Simulation summary

Compound & Method & Remark & Inverse areal capacitance of the interface with ions held fixed [m²/F] & ΔEOT in the optical (ion-clamped) limit [Å] \\
\hline
I41/amd ZrSiO4(110) on Im-3m Nb(110) & r2SCAN+rVV10 & an idealized interface; this method failed its lab check & -2.5 & -0.9 \\